Calculated properties

1. 4H-tin disulfide, 300 K: r2SCAN+rVV10 cubic-to-harmonic force ratio in percent at classical thermal displacements 15, 4ph percentage of the scattering rate of heat-carrying modes 4, tunnelling contribution as a percentage of thermal conductivity 1
2. Cu2Fe in Fmmm, No. 69, -0.75% biaxial strain parallel to (001): PBEsol (remark: not the ground state) net magnetic moment μ 0.00 μB/atom
3. FNS in P-421c, No. 114: DD-r2SCANH theoretical minimum direct band gap 6.907 eV
4. a-O66.67Zr33.33, Br at an interstitial site (Br_i), mean value for the sites sampled: HSE06 (remark: this method failed its lab check; a learned potential made the glass) effective Hubbard U in charge state 0 -1.21 eV